At the MACE-MPA-0 (machine-learned potential) level, Na<sub>2</sub>OsCl<sub>3</sub>Br<sub>3</sub> [Fmm2, orthorhombic] shows a conventional cell volume (36 atoms) of 1121 Å³ and a volume per atom of 31.14 Å³.
At the r²SCAN+rVV10 level, LaScSb [I4/mmm] shows a unit cell volume of 343.7 Å³ and a number of formula units Z of 4.
According to r²SCAN, cubic Laves phase LaNi<sub>2</sub> has a cell volume V (24 atoms) of 391.2 Å³.
At the PBEsol level, Zn<sub>2</sub>CdHg<sub>3</sub>Te<sub>6</sub> [Cm, monoclinic] shows a unit cell volume of 768.0 Å³, a number of formula units Z of 2 and a volume per atom of 32.00 Å³.
At the r²SCAN+rVV10 level, CsTi2Bi2O [P4/mmm] shows a unit cell volume (6 atoms) of 155.3 Å³ and a volume per atom of 25.89 Å³.
At the r²SCAN+rVV10 level, HgZnSn2Sb4 [I-4] shows a unit cell volume (16 atoms) of 522.4 Å³ and a volume per atom of 32.65 Å³.
At the r²SCAN+rVV10 level, TiSbTe<sub>4</sub> [P3, trigonal] shows a cell volume of 2231 Å³ and a number of atoms in the cell of 72.
According to r²SCAN, VCr<sub>2</sub>Si [P4<sub>2</sub>/mmc, tetragonal] has a unit cell volume of 93.84 Å³, a number of formula units Z of 2 and a volume per atom of 11.73 Å³.